{"formula": "Sr(SCN)2", "sg": "C2/c", "case": "neutral sulfur monovacancy (VS), S-rich conditions", "xc": "r²SCAN", "formation energy [eV]": 1.48}
{"formula": "ScZn2", "sg": "P6/mmm", "case": "neutral scandium monovacancy (VSc), Sc-rich environment, 36 atoms per supercell", "xc": "r²SCAN", "formation energy [eV]": 2.80}